Computed values

[HSEsol] trigonal Ca3Ga3TaSi2O14 (No. 150): K0 = 115 GPa
[r2SCAN+U shifted to the HSE06 gap] RbCoFeF6 (P-1): computed optical absorption onset relative to Eg = 0.08 eV, photon energy at which the direct absorption coefficient reaches 10 μm⁻¹ = 4.12 eV, 589 nm absorption coefficient due to k-conserving transitions = 0.00 per μm, η_max of an ideal 0.5 μm thick solar cell (direct transitions only) = 4.9 %
[r2SCAN] tetragonal Mn2ZnIn (No. 123): Vzz(Mn) = 2.40 ×10²¹ V/m², quadrupole asymmetry parameter for manganese = 0.08, abs(CQ) for Mn = 19.1 MHz, highest Mn NQR frequency = 5.73 MHz, Vzz(Zn) = -3.36 ×10²¹ V/m², quadrupole asymmetry parameter for zinc = 0.00
[WC] triclinic Cd3Tl2Sb3 (No. 2), gallium at the cadmium position (3-fold site), substituted fraction x = 1/12 (remark: doubtful: it includes the strain energy of another functional's geometry): ΔE_sub = 0.20 eV